Calculated properties

Ag2NpO10P2 in C2/m
functional: DFT-r2SCAN
E(VB) − E(VB−1) in the spin channel of the valence-band maximum: 0.85 eV
ΔE to VB top of opposite spin: 0.14 eV

CoCaF4 in Cmmm
functional: r²SCAN+U
E(VB) − E(VB−1) in the spin channel of the valence-band maximum: 0.13 eV

MoBr3 in P63/mcm
functional: r²SCAN+U+rVV10
E(VB) − E(VB−1) in the spin channel of the valence-band maximum: 0.00 eV

K2AcPuO6 in P21/c
functional: DFT-r2SCAN
E(VB) − E(VB−1) in the spin channel of the valence-band maximum: 0.00 eV

MnAl2I2Cl6 in C2/m
functional: r²SCAN+U+rVV10
E(VB) − E(VB−1) in the spin channel of the valence-band maximum: 0.11 eV

CoKCs2Cl6 in Immm
functional: r²SCAN+U+rVV10
E(VB) − E(VB−1) in the spin channel of the valence-band maximum: 0.00 eV

MnTl2LiBr5 in Cmc21
functional: r²SCAN+U+rVV10
E(VB) − E(VB−1) in the spin channel of the valence-band maximum: 0.29 eV

RbFeS2O8 in P-3
functional: r²SCAN+U
E(VB) − E(VB−1) in the spin channel of the valence-band maximum: 0.00 eV

MnFe2F8 in I-42m
functional: r²SCAN+U
E(VB) − E(VB−1) in the spin channel of the valence-band maximum: 0.35 eV

MnCaF6 in C2/m
functional: r²SCAN+U
E(VB) − E(VB−1) in the spin channel of the valence-band maximum: 0.02 eV

MnSrBr4 in Cccm
functional: r²SCAN+U+rVV10
E(VB) − E(VB−1) in the spin channel of the valence-band maximum: 0.04 eV

Ni2HgI6 in P-31m
functional: r²SCAN+U+rVV10
E(VB) − E(VB−1) in the spin channel of the valence-band maximum: 0.00 eV

Sn2UNa3Te6 in C2/m
functional: r²SCAN+rVV10
E(VB) − E(VB−1) in the spin channel of the valence-band maximum: 0.02 eV

Tl2CeAcS4 in P2/m
functional: r²SCAN+rVV10
E(VB) − E(VB−1) in the spin channel of the valence-band maximum: 0.99 eV
ΔE to VB top of opposite spin: 1.01 eV

BaCm(CO3)2F in R-3m
functional: DFT-r2SCAN
E(VB) − E(VB−1) in the spin channel of the valence-band maximum: 0.07 eV

NpH2Br6 in Pnnm
functional: r²SCAN+rVV10
E(VB) − E(VB−1) in the spin channel of the valence-band maximum: 0.00 eV